| formula | space group | case | method | occupied surface-state energy relative to the VBM [eV] | isotropic surface stress f (tensile positive) [N/m] |
|---|---|---|---|---|---|
| SrLiBS$_3$ | Pnma, No. 62 | (100) face, outermost layer half a layer of Li, subsurface S | r2SCAN meta-GGA | 0.21 | 0.3 |